Calculated properties

[PBEsol] AlWMo in No. 107: unit cell volume (Z = 2) = 91.71 Å³, volume per atom = 15.29 Å³